First-principles data

formula & space group & theory & result \\
\hline
CoFeY$_{2}$Si$_{4}$ & Amm2 & r²SCAN & electrons per atom (filled shells, Y 4d) 2.2; band centre from the Fermi level (filled shells, Y 4d) -2.86 eV; electrons per atom (filled shells, Fe 3d) 7.0; band centre from the Fermi level (filled shells, Fe 3d) -2.13 eV; electrons per atom (filled shells, Co 3d) 8.1; band centre from the Fermi level (filled shells, Co 3d) -1.81 eV \\
SnCuMg & F$\bar{4}$3m & r²SCAN & phonon energy below which half of the resistivity at 77 K lies 14 meV \\